Simulation summary

r²SCAN+U run on Cr2(PO4)3 in #167 finished: Fermi-level density of states = 0.34 per eV per atom
r2SCAN run on Eu2ZnGa in Fm-3m finished: Fermi-level density of states = 0.73 per eV per atom
r2SCAN run on LaYGe in I4/mmm finished: Fermi-level density of states = 0.60 per eV per atom
r2SCAN run on La8Co3Ag2 in P2/m finished: Fermi-level density of states = 0.86 per eV per atom
r2SCAN run on Y2HfZrAs4 in #10 finished: Fermi-level density of states = 0.41 per eV per atom
r2SCAN run on PtAuZn2 in #139 finished: Fermi-level density of states = 0.33 per eV per atom
r2SCAN run on TiTa2Si in #63 finished: Fermi-level density of states = 0.57 per eV per atom
r2SCAN run on ZrNbAlC in #186 finished: Fermi-level density of states = 0.31 per eV per atom
r²SCAN+rVV10 run on Ag3Sn4Te8 in #12 finished: Fermi-level density of states = 0.39 per eV per atom
r2SCAN run on Y2AsO in #59 finished: Fermi-level density of states = 0.33 per eV per atom
r²SCAN+rVV10 run on Cu2GeTe3 in Imm2 finished: Fermi-level density of states = 0.15 per eV per atom
r2SCAN run on V6IrAl in #38 finished: Fermi-level density of states = 0.41 per eV per atom